{"compound": "Al₅N₂P₂Sb", "space_group": "R3m, rhombohedral", "method": "DFT-PBEsol", "unit cell volume (hexagonal axes) [Å³]": 513.9, "number of formula units Z": 3}
{"compound": "Ba₂CuPdGe₆", "space_group": "Amm2, orthorhombic", "method": "MACE-MPA-0 (machine-learned potential)", "unit cell volume (Z = 2) [Å³]": 445.3, "volume per atom [Å³]": 22.26}
{"compound": "tribarium silicate (Ba₃SiO₅)", "space_group": "I4/mcm, tetragonal", "method": "r2SCAN+rVV10", "unit cell volume [Å³]": 592.6, "number of atoms in the cell": 36}
{"compound": "cobalt ludwigite (Co₃O₂(BO₃))", "method": "DFT-HSE06", "unit cell volume [Å³]": 327.6, "number of formula units Z": 4, "volume per atom [Å³]": 9.100}
{"compound": "ScBeC", "space_group": "P6₃/mmc, hexagonal", "method": "DFT-r2SCAN", "cell volume V [Å³]": 60.96, "number of formula units Z": 2}
{"compound": "MnFe₂Co₃", "space_group": "P4/mmm, tetragonal", "method": "DFT-HSE06", "volume of the unit cell (Z = 1) [Å³]": 71.71}
{"compound": "B1 strontium oxide", "method": "vdW-DF-cx", "volume of the unit cell (8 atoms) [Å³]": 135.4, "volume per atom [Å³]": 16.93}
{"compound": "Nb₂CN", "space_group": "Pnnm, orthorhombic", "method": "SevenNet-0 (machine-learned potential)", "unit cell volume [Å³]": 89.54, "number of formula units Z": 2}
{"compound": "RbSr2LaBr8", "space_group": "P2/m", "method": "r2SCAN+rVV10", "cell volume V [Å³]": 463.8, "number of formula units Z": 1, "volume per atom [Å³]": 38.65}
{"compound": "Ba₅OTe₄", "space_group": "P4/nmm, tetragonal", "method": "DFT-r2SCAN", "volume of the conventional unit cell (20 atoms) [Å³]": 791.2}
{"compound": "CaIr2Ge2", "space_group": "Fmmm", "method": "BLYP", "cell volume (20 atoms) [Å³]": 390.2}
{"compound": "Zr(TeO₃)₂", "space_group": "Pa-3, cubic", "method": "r2SCAN+rVV10", "unit-cell volume (36 atoms) [Å³]": 675.0}
{"compound": "Mg₂CdZnO₄", "space_group": "P4/mmm, tetragonal", "method": "r2SCAN+rVV10", "cell volume V [Å³]": 84.30, "number of formula units Z": 1}
{"compound": "Ca₂PdCu", "space_group": "Fm-3m, cubic", "method": "DFT-HSE06", "volume of the unit cell [Å³]": 365.4, "number of atoms in the cell": 16}
{"compound": "lithium hydroxide (LiOH)", "space_group": "P2₁/m, monoclinic", "method": "PBE+D3(BJ)", "unit cell volume [Å³]": 42.35, "number of atoms in the cell": 6, "volume per atom [Å³]": 7.059}
{"compound": "MgV2O4", "space_group": "I41/a", "method": "r2SCAN+U", "unit cell volume [Å³]": 299.3, "number of atoms in the cell": 28}